Computed values

RuTi (R-3m, #166) by PBEsol+DMFT => electronic heat capacity coefficient γ 1.316 mJ/(mol K²)
Sr2OTe (P4/nmm, #129) by GGA-PBEsol => entropy at 298.15 K 148.44 J/(mol K)
Y2RuNi (P4/mmm, #123) by PBEsol+DMFT => electronic heat capacity coefficient γ 4.252 mJ/(mol K²)
KFeSe2 (C2/c) by r2SCAN+rVV10 => isochoric heat capacity (50 K) 41.6 J/(mol K), isochoric heat capacity (100 K) 70.4 J/(mol K), isochoric heat capacity (200 K) 89.6 J/(mol K), isochoric heat capacity (298 K) 94.8 J/(mol K), isochoric heat capacity (600 K) 98.4 J/(mol K), isochoric heat capacity (1000 K) 99.2 J/(mol K)
NbZr3C2N2 (Cmmm, #65) by PBEsol+DMFT => electronic heat capacity coefficient γ 6.392 mJ/(mol K²)
Sr2CoN (P4/mmm, #123) by r2SCAN+rVV10 => energy above hull 103 meV/atom, cohesive energy 3.86 eV/atom, states at Fermi level 0.51 per eV per atom, unenhanced Sommerfeld coefficient 4.84 mJ/(mol K²), density 4.12 g/cm³
manganese(II) phosphate (Mn3(PO4)2) (P2_1/c, #14) by r2SCAN+U => isochoric heat capacity (50 K) 38 J/(mol K), isochoric heat capacity (100 K) 99 J/(mol K), isochoric heat capacity (200 K) 177 J/(mol K), isochoric heat capacity (298 K) 222 J/(mol K), isochoric heat capacity (600 K) 285 J/(mol K), isochoric heat capacity (1000 K) 308 J/(mol K)
AlSnSe2 (I4/mcm, #140) by r2SCAN+rVV10 => energy above hull 75 meV/atom, cohesive energy 3.83 eV/atom, states at Fermi level 0.29 per eV per atom, unenhanced Sommerfeld coefficient 2.72 mJ/(mol K²), density 4.84 g/cm³, formation energy with spin-orbit coupling -0.669 eV/atom
V4Co3Os (Im-3m, #229) by PBEsol+DMFT => electronic heat capacity coefficient γ 116.80 mJ/(mol K²)
wurtzite gallium antimonide (GaSb) (P6_3mc, #186) by GGA-PBEsol => entropy at 298.15 K 77.76 J/(mol K) [lab value: GaSb (F-43m): standard entropy 76.1 J/(mol K) (298 K)]
YPt2Si2 (P4/nmm, #129) by r²SCAN => isochoric heat capacity (50 K) 39.0 J/(mol K), isochoric heat capacity (100 K) 72.5 J/(mol K), isochoric heat capacity (200 K) 103.5 J/(mol K), isochoric heat capacity (298 K) 114.0 J/(mol K), isochoric heat capacity (600 K) 122.0 J/(mol K), isochoric heat capacity (1000 K) 123.5 J/(mol K)
Sr3Ag3In8 (Immm, #71) by r²SCAN => energy above hull 12 meV/atom, cohesive energy 2.79 eV/atom, states at Fermi level 0.28 per eV per atom, unenhanced Sommerfeld coefficient 9.2 mJ/(mol K²), density 6.91 g/cm³
Co3BiO8 (R-3m, #166), under 20 GPa pressure by PBEsol+DMFT => electronic heat capacity coefficient γ 146.9 mJ/(mol K²)
YAlB4 (Pbam) by r²SCAN => energy above hull 13 meV/atom, cohesive energy 5.95 eV/atom, states at Fermi level 0.12 per eV per atom, unenhanced Sommerfeld coefficient 1.68 mJ/(mol K²), density 4.32 g/cm³
NaAg2PtBr8 (P2/m) by r2SCAN+rVV10 => energy above hull 21 meV/atom, cohesive energy 2.71 eV/atom, states at Fermi level 0.37 per eV per atom, unenhanced Sommerfeld coefficient 10.4 mJ/(mol K²), density 5.53 g/cm³, formation energy with spin-orbit coupling -0.586 eV/atom
Li4Mn2Ti3V3O16 (P1, #1) by a learned potential, harmonic, at constant volume, without any electrons' part, on a structure that the potential relaxed and DFT didn't => harmonic heat capacity at 298 K by a learned potential 507 J/(mol K)
CsAg2MnBr8 (P-1, #2) by r2SCAN+U+rVV10 => energy above hull 92 meV/atom, states at Fermi level 0.27 per eV per atom, unenhanced Sommerfeld coefficient 7.7 mJ/(mol K²), density 4.88 g/cm³
SrMg2N2 (P-3m1, #164) by PET-OMAD-S (machine-learned potential) => lowest optical phonon at the zone centre (negative if imaginary) 139.7 cm⁻¹, mean linear thermal expansion coefficient at 300 K 9.923 10⁻⁶/K, thermal expansion coefficient across the c axis at 300 K 9.858 10⁻⁶/K, thermal expansion coefficient along the c axis at 300 K 10.05 10⁻⁶/K, mean Grüneisen parameter at 300 K 1.233, heat capacity at constant pressure at 300 K 102.55 J/(mol K)
VCrMnGe (F-43m, #216) by PBEsol+DMFT => electronic heat capacity coefficient γ 17.540 mJ/(mol K²)
La3Pt8Sn3 (C2/m, #12) by r²SCAN => energy above hull 0.0 meV/atom, cohesive energy 5.80 eV/atom, states at Fermi level 0.40 per eV per atom, unenhanced Sommerfeld coefficient 13.2 mJ/(mol K²), density 13.05 g/cm³, formation energy with spin-orbit coupling -0.972 eV/atom
Zr3MnGa3 (C2/m, #12) by r²SCAN => energy above hull 25 meV/atom, cohesive energy 4.71 eV/atom, states at Fermi level 0.47 per eV per atom, unenhanced Sommerfeld coefficient 7.70 mJ/(mol K²), density 6.88 g/cm³
BaCoTeO6 (C2, #5) by r2SCAN+U => vibrational entropy (50 K) 16.2 J/(mol K), vibrational entropy (100 K) 49.5 J/(mol K), vibrational entropy (200 K) 117.0 J/(mol K), vibrational entropy (298 K) 175.5 J/(mol K), vibrational entropy (600 K) 307.8 J/(mol K), vibrational entropy (1000 K) 415.8 J/(mol K)
Hf2Co3Cu4 (Fmmm, #69) by r²SCAN => energy above hull 0.0 meV/atom, cohesive energy 4.95 eV/atom, states at Fermi level 0.53 per eV per atom, unenhanced Sommerfeld coefficient 11.34 mJ/(mol K²), density 11.02 g/cm³, formation energy with spin-orbit coupling -0.230 eV/atom
La4Ge3S12 (R3c) by r²SCAN => vibrational entropy (50 K) 76 J/(mol K), vibrational entropy (100 K) 211 J/(mol K), vibrational entropy (200 K) 441 J/(mol K), vibrational entropy (298 K) 606 J/(mol K), vibrational entropy (600 K) 920 J/(mol K), vibrational entropy (1000 K) 1157 J/(mol K)
NdCr2Si2 (I4/mmm, #139) by r²SCAN => energy above hull 0.0 meV/atom, states at Fermi level 0.42 per eV per atom, unenhanced Sommerfeld coefficient 4.95 mJ/(mol K²), density 5.63 g/cm³, net moment without 4f moments 0.00 μB per formula unit
YNiRuB2 (I-4m2, #119) by r²SCAN => energy above hull 21 meV/atom, cohesive energy 6.07 eV/atom, states at Fermi level 0.30 per eV per atom, unenhanced Sommerfeld coefficient 3.55 mJ/(mol K²), density 6.96 g/cm³
La3LuCo4Sn2 (Amm2, #38), under 4.5 GPa pressure by PBEsol+DMFT => electronic heat capacity coefficient γ 31.04 mJ/(mol K²)
ordered SrIn0.5Ga2Al1.5 (P-4m2, #115) by r²SCAN => energy above hull 35 meV/atom, cohesive energy 3.21 eV/atom, states at Fermi level 0.21 per eV per atom, unenhanced Sommerfeld coefficient 2.45 mJ/(mol K²), density 4.87 g/cm³
Co2Ag2Ir3 (Cm, #8), (001) plane strained biaxially by +1.6% by PBEsol+DMFT => electronic heat capacity coefficient γ 64.309 mJ/(mol K²)
AgIn with Ni on 2 of 10 Ag sites by r²SCAN (remark: it fails the test of stability) => volume change on forming from the elements -5.72 %, heat of formation -0.0038 eV/atom, energy above competing phases 0.0923 eV/atom
Ca3Pd2Zn3 (Cmcm, #63) by r²SCAN => energy above hull 21 meV/atom, cohesive energy 2.89 eV/atom, states at Fermi level 0.47 per eV per atom, unenhanced Sommerfeld coefficient 8.88 mJ/(mol K²), density 5.08 g/cm³
Ni2InSn (P4/mmm) by PBEsol+DMFT => electronic heat capacity coefficient γ 2.952 mJ/(mol K²)